## FeGa5 (I4/mcm)
PBEsol+DMFT results
Sommerfeld coefficient γ: 24.270 mJ/(mol K²)

## tetragonal Au₃Ca₂Ga₄Ni (P-4m2), +1.2% biaxial strain in the (100) plane
PBEsol+DMFT results
Sommerfeld coefficient γ: 11.94 mJ/(mol K²)

## orthorhombic GaIn (Pmmn)
DFT (r2SCAN) results
energy above the ground-state hull: 94 meV per atom
crystal binding energy relative to isolated atoms: 2.52 eV/atom
total density of states (TDOS) at E_F: 0.40 per eV per atom
unrenormalized Sommerfeld coefficient γ_0: 1.88 mJ/(mol K²)
crystallographic density D_x: 6.87 g/cm^3

## tetragonal LaTe₄Tl (P4/nbm)
r2SCAN+rVV10, harmonic, at constant volume results
molar heat capacity at constant volume at 298 K (harmonic, r²SCAN): 147.0 J/(mol K)

## amorphous In53Ga21Zn16Sn10 oxide
r2SCAN+rVV10 results
remark: a learned potential made the glass
phonon entropy at room temperature: 2.61 k_B per atom
phonon zero-point energy: 62.8 meV per atom

## ZnAl2GeN4 (Pmn21), temperature: 600
self-consistent phonons (a learned potential corrected by r2SCAN, on DFT's structure as the potential relaxed it when warm) results
SCPH vibrational entropy S_vib at 600 K (r2SCAN-corrected potential): 215.2 J/(mol K)
minimum T with no imaginary phonon modes (SCPH + r²SCAN-corrected MLIP): 0.0 K
SCPH anharmonicity σ at T = 600 K excluding zero-point fluctuations (interatomic potential corrected to the r2SCAN level): 0.21

## Ba12Ir2Au5 (C2/m)
DFT (r2SCAN) results
energy above the ground-state hull: 22 meV per atom
crystal binding energy relative to isolated atoms: 3.44 eV/atom
total density of states (TDOS) at E_F: 0.61 per eV per atom
unrenormalized Sommerfeld coefficient γ_0: 27.4 mJ/(mol K²)
crystallographic density D_x: 6.24 g/cm^3
ΔE_f with SOC: -0.488 eV/atom

## La4IrTe2S (P2/m)
r2SCAN+rVV10 results
energy above the ground-state hull: 19 meV per atom
crystal binding energy relative to isolated atoms: 5.80 eV/atom
total density of states (TDOS) at E_F: 0.72 per eV per atom
unrenormalized Sommerfeld coefficient γ_0: 13.68 mJ/(mol K²)
crystallographic density D_x: 7.13 g/cm^3
ΔE_f with SOC: -1.714 eV/atom

## orthorhombic Pd₃Ti₂ (Cmcm)
PBEsol+DMFT results
Sommerfeld coefficient γ: 10.840 mJ/(mol K²)

## Sr3Zn3In (Cmcm)
DFT (r2SCAN) results
energy above the ground-state hull: 16 meV per atom
crystal binding energy relative to isolated atoms: 2.06 eV/atom
total density of states (TDOS) at E_F: 0.45 per eV per atom
unrenormalized Sommerfeld coefficient γ_0: 7.49 mJ/(mol K²)
crystallographic density D_x: 4.78 g/cm^3

## monoclinic CCl₂La₄N (P2/m)
DFT (r2SCAN) results
energy above the ground-state hull: 0.0 meV per atom
crystal binding energy relative to isolated atoms: 5.41 eV/atom
total density of states (TDOS) at E_F: 0.32 per eV per atom
unrenormalized Sommerfeld coefficient γ_0: 6.08 mJ/(mol K²)
crystallographic density D_x: 5.94 g/cm^3

## chalcopyrite cadmium tin arsenide (CdSnAs2)
r2SCAN+rVV10 results
molar heat capacity at constant volume at 50 K: 38.8 J/(mol K)
molar heat capacity at constant volume at 100 K: 69.2 J/(mol K)
molar heat capacity at constant volume at 200 K: 90.0 J/(mol K)
molar heat capacity at constant volume at 298 K: 95.2 J/(mol K)
molar heat capacity at constant volume at 600 K: 98.4 J/(mol K)
molar heat capacity at constant volume at 1000 K: 99.2 J/(mol K)
experiment: heat capacity 97.6 J/(mol K)